Simulation summary

DFT (PBEsol) run on LaPb2TaO6 (C2/m) finished: unit-cell volume (20 atoms) = 305.1 Å³, volume per atom = 15.26 Å³
r2SCAN meta-GGA run on Hf2Cu2Ga3 (Cmcm) finished: unit-cell volume (Z = 4) = 446.6 Å³
r²SCAN+rVV10 run on SnSiC2 (R3m) finished: unit-cell volume (hexagonal axes) = 163.1 Å³, number of formula units Z = 3
r2SCAN meta-GGA run on Cr3O5 (C2/c) finished: unit-cell volume = 313.6 Å³, number of atoms in the cell = 32
PW91 run on ordered In0.75Ga0.25Se (I-42m) finished: unit-cell volume (16 atoms) = 443.7 Å³, volume per atom = 27.73 Å³
r2SCAN meta-GGA run on Sc4AsS4 (C2/m) finished: unit-cell volume (Z = 2) = 367.6 Å³, volume per atom = 20.42 Å³
r2SCAN meta-GGA run on TbB3O6 (Pbcn) finished: unit-cell volume = 390.8 Å³, number of atoms in the cell = 40
r2SCAN meta-GGA run on Ca3Zn2Si4 (C2/m) finished: unit-cell volume = 376.3 Å³, number of atoms in the cell = 18
r²SCAN+U+rVV10 run on LaVF7 (P212121) finished: unit-cell volume = 540.7 Å³, number of formula units Z = 4
r2SCAN meta-GGA run on NiZrN2 (C2/m) finished: unit-cell volume = 87.92 Å³, number of formula units Z = 2
PET-MAD-S 1.6+D3(BJ) (machine-learned potential) run on Po6Bi4As2Se3 (C2/m) finished: unit-cell volume = 973.5 Å³, number of atoms in the cell = 30
r2SCAN meta-GGA run on LaNi2Ge (Cmcm) finished: unit-cell volume (16 atoms) = 286.2 Å³, volume per atom = 17.89 Å³
HSE06 hybrid DFT run on Y2NBi (P4/nmm) finished: unit-cell volume (8 atoms) = 186.0 Å³
r2SCAN meta-GGA run on Cs2NaS (P4/nmm) finished: unit-cell volume = 371.9 Å³, number of formula units Z = 2
r2SCAN meta-GGA run on ordered CdTe0.75S0.25 (Cm) finished: unit-cell volume = 521.9 Å³, number of atoms in the cell = 16, volume per atom = 32.62 Å³
PET-OMAD-S (machine-learned potential) run on cobalt aluminide (R-3m) finished: unit-cell volume (hexagonal axes, 6 atoms) = 67.43 Å³, volume per atom = 11.24 Å³